DFT results

1. CsPrO2 (P63/mmc): DFT (r2SCAN) ΔHf -2.7 eV/atom
2. Ge2ScY (Amm2): DFT (r2SCAN) ΔHf -0.9 eV/atom
3. NiPt3Te4 (Fmmm): TM ΔHf -0.1 eV/atom
4. Sc4Se3Sn (Cmmm): DFT (PBEsol) ΔHf -1.4 eV/atom
5. MgHgZn2S4 (I-42m): DFT (PBEsol) ΔHf -0.8 eV/atom
6. skutterudite CoSb3: PBE0 ΔHf -0.1 eV/atom; vs experiment: formation enthalpy -67 kJ/mol (skutterudite)
7. BaBi2HfO8 (C2/m): hybrid DFT (HSE06) ΔHf -1.7 eV/atom
8. C12H16CaN12O16Rb2 (C2/m): r2SCAN+rVV10 ΔHf -1.0 eV/atom